DFT results

According to r²SCAN+rVV10, LaScTe$_2$ (R3m) has a principal EFG component V$_{zz}$ at the Sc site of -0.98 ×10²¹ V/m², an asymmetry parameter η of the Sc EFG tensor of 0.00, a size of the Sc NMR quadrupolar coupling C$_Q$ of 5.22 MHz and a highest Sc NQR frequency of 1.12 MHz.
According to DFT-r2SCAN, Nb$_4$ZnC$_2$Sb (P$\bar{6}$m2) has an optical absorption per unit volume of a small spherical particle in water between 400 and 700 nm of 13 μm²/μm³ and an optical absorption per unit volume of a small spherical particle in water between 700 and 1350 nm of 4.2 μm²/μm³.